Calculations on tetragonal AgHgF2 (I4/mmm, no. 139) with r2SCAN meta-GGA yield a net magnetic moment of 0.00 μB per formula unit.
Calculations on monoclinic Sn2SiSe4 (Pc, no. 7) with r2SCANh yield a net moment m per formula unit of 0.00 Bohr magnetons.
With r2SCAN meta-GGA, we obtain for SrCo2P2 (I4/mmm) a net magnetic moment of 0.99 μB/formula unit.
With r2SCAN+U, we obtain for orthorhombic NaNiFeF7 (Imma, no. 74) a total spin moment of 6.0 μB per formula unit.
Calculations on rhombohedral Sr3Nb2O8 (R-3m, no. 166) with HSEsol yield a magnetic moment per formula unit of 0.00 μB.
Calculations on monoclinic NbTcO4 (Pc, no. 7) with r2SCAN meta-GGA yield a total magnetic moment of 0.00 μB per formula unit.
With LDA+U+SOC, we obtain for hexagonal neptunium trichloride (P63/m, no. 176) (remark: other calculations of this phase find no net moment) a net moment m per formula unit of 3.52 Bohr magnetons.
With r2SCAN meta-GGA, we obtain for RbCrOF3 (Pbam) a magnetic moment per formula unit of 0.00 μB.